Calculated properties

At the PBEsol level, BaPO₃ in Fm3̄m, No. 225 shows a hole mass (harmonic mean over directions) of 0.794 m_e.
At the MGGAC level, CrLiKO₄ in I4̄, No. 82 (+2% (001) biaxial strain, out-of-plane dimension fixed) (remark: doubtful) shows a hole mass (harmonic mean over directions) of 6.529 m_e.
At the PBEsol level, AuRb₂Cl in R3̄m, No. 166 shows a hole mass (harmonic mean over directions) of 2.713 m_e, a shear modulus (Hill average) of 6.42 GPa, a Young's modulus (Hill average) of 16.63 GPa, an elastic constant C11 of 21.04 GPa and an elastic constant C12 of 7.40 GPa.
According to rSCAN, K4BeAsP in R3m (remark: doubtful) has a hole mass (harmonic mean over directions) of 2.759 m_e.
According to rev-vdW-DF2, 1T-SnS₂ ([11̄00], [112̄0] shear strain component = +3.6%) has a hole mass (harmonic mean over directions) of 0.819 m_e, an energy relative to the unstrained cell of 4.144 meV/atom and a shear stress of 1.605 GPa.
According to HSE06, BeCd3Se2Te2 in Fmm2 has a hole mass (harmonic mean over directions) of 0.302 m_e.
At the PBEsol level, ordered Hg₀.₅Mg₀.₅S₀.₂₅Se₀.₇₅ in P3m1, No. 156 (remark: doubtful: the gap is so narrow that the bands may be inverted) shows a hole mass (harmonic mean over directions) of 0.140 m_e.
At the rMS-RPBEl level, ordered AlAs₀.₄Sb₀.₆ in R3m, No. 160 shows a hole mass (harmonic mean over directions) of 0.239 m_e.
At the EV93 level, Cd₂ZnTe₃ in Cmc2₁, No. 36 shows a hole mass (harmonic mean over directions) of 0.285 m_e.
At the PBEsol level, RhAgNa₂Cl₆ in R3, No. 146 (remark: doubtful) shows a hole mass (harmonic mean over directions) of 4.282 m_e.
At the r2SCAN level, a sheet of WMoS3Te (+3.2% biaxial strain in its plane) shows a hole mass (harmonic mean over directions) of 1.533 m_e, an energy relative to the unstrained cell of 28.77 meV/atom and a mean in-plane stress, positive in tension of 4.511 N/m.
At the LDA level, ordered Zn₀.₅Hg₀.₅S in P3m1, No. 156 (under 2 GPa) shows a hole mass (harmonic mean over directions) of 0.164 m_e.
At the r2SCAN level, SnPbLi₂S₂Se₂ in P2, No. 3 (ordered, space group P2, 44% unlike pairs) shows a hole mass (harmonic mean over directions) of 0.685 m_e and an energy relative to the C2 order of 5.278 meV/atom.
At the SCAN level, ordered MgZr₀.₅Ti₀.₅O₃ in R3, No. 146 (1/1 SL) (remark: doubtful) shows a hole mass (harmonic mean over directions) of 2.996 m_e.
According to HSE06, InNi₂Ti₂Sb in I4̄2d, No. 122 has a hole mass (harmonic mean over directions) of 0.793 m_e.
According to HSE06+D3(BJ), Y2S2BrI in Pmm2 (remark: doubtful) has a hole mass (harmonic mean over directions) of 0.565 m_e.